Mg0.233Y0.767S [No. 225], statistically disordered mixed crystal by r2SCAN -> mixing enthalpy 46.2 meV per atom, alloy interaction parameter 0.517 eV per shared site, ρ_calc 4.29 g/cm3, excess volume relative to Vegard's law 1.2 %
InDyO3 [No. 206], statistically disordered mixed crystal by r2SCAN -> mixing enthalpy 34.5 meV per atom, alloy interaction parameter 0.345 eV per shared site, ρ_calc 7.71 g/cm3, excess volume relative to Vegard's law 0.3 %
Sc2Ge0.2Si1.8O7 [C2/m], random alloy by r2SCAN -> mixing enthalpy 1.8 meV per atom, alloy interaction parameter 0.107 eV per shared site, ρ_calc 3.47 g/cm3, excess volume relative to Vegard's law 0.0 %
AlSbP (10.9% P) [No. 216], statistically disordered mixed crystal by r2SCAN+rVV10 -> mixing enthalpy 19.7 meV per atom, alloy interaction parameter 0.404 eV per shared site, ρ_calc 4.11 g/cm3, excess volume relative to Vegard's law -0.3 %